Computed values

According to the study of a defect (r2SCAN, against HSE06's band edges), interstitial Au in GaAl3O6 (Pc) has a mid-gap defect formation energy in the most favourable chemical-potential limit of 10.15 eV and a formation energy of interstitial Au at mid-gap, referenced to elemental Au of 10.15 eV.
According to the study of a defect (r2SCAN+rVV10, against HSE06's band edges), interstitial hydrogen in monoclinic K₂Nb₃Cl₉ (potassium niobium chloride) (C2/m) has a mid-gap defect formation energy in the most favourable chemical-potential limit of 0.60 eV.
According to the study of a defect (r2SCAN+rVV10, against HSE06's band edges), interstitial oxygen in cubic ordered In₀.₈₇₅Al₀.₁₂₅Sb (F4̄3m) has a mid-gap defect formation energy in the most favourable chemical-potential limit of 2.92 eV and an interstitial E_f at E_F = E_g/2 (elemental chemical potential) of -2.37 eV.
According to the study of a defect (r2SCAN, against HSE06's band edges), Cu on B's site in B (Pnnm) has a mid-gap defect formation energy in the most favourable chemical-potential limit of 2.40 eV.
According to the study of a defect (r2SCAN+rVV10, against HSE06's band edges), interstitial Mg in Ga7Te10 (R32) has a mid-gap defect formation energy in the most favourable chemical-potential limit of 0.88 eV and an interstitial E_f at E_F = E_g/2 (elemental chemical potential) of -0.95 eV.
According to the study of a defect (r2SCAN+rVV10, against HSE06's band edges, with one trapped carrier's self-interaction removed), a germanium substitutional on tellurium in orthorhombic ordered CdTe₀.₂₅Se₀.₇₅ (Pmm2) has a mid-gap defect formation energy in the most favourable chemical-potential limit of 2.06 eV.
At the the study of a defect (r2SCAN+rVV10, against HSE06's band edges) level, a phosphorus substitutional on silicon in orthorhombic SiSe₂ shows a mid-gap defect formation energy in the most favourable chemical-potential limit of 0.90 eV.
According to the study of a defect (r2SCAN, against HSE06's band edges), a nitrogen substitutional on oxygen in double perovskite Sr₂AlTaO₆ has a mid-gap defect formation energy in the most favourable chemical-potential limit of 1.18 eV.
At the the study of a defect (r2SCAN+rVV10, against HSE06's band edges) level, interstitial sulfur in tetragonal ordered GaSb₀.₇₅As₀.₂₅ (I4̄2m) shows a mid-gap defect formation energy in the most favourable chemical-potential limit of 2.49 eV and an interstitial E_f at E_F = E_g/2 (elemental chemical potential) of 1.35 eV.
At the the study of a defect (r2SCAN+rVV10, against HSE06's band edges) level, interstitial Ag in Bi3SbTe6 (R-3m) shows a mid-gap defect formation energy in the most favourable chemical-potential limit of 0.40 eV and an interstitial E_f at E_F = E_g/2 (elemental chemical potential) of 0.40 eV.
At the the study of a defect (r2SCAN, against HSE06's band edges, with one trapped carrier's self-interaction removed) level, Li on Zn's site in Zn2SnSiN4 (Pc) shows a mid-gap defect formation energy in the most favourable chemical-potential limit of 1.22 eV.
According to the study of a defect (r2SCAN, against HSE06's band edges), substitutional vanadium in open-framework Si (Si24) has a mid-gap defect formation energy in the most favourable chemical-potential limit of 3.74 eV and a formation energy of the defect on its preferred site (Fermi level at midgap, most favourable chemical potentials) of 3.74 eV.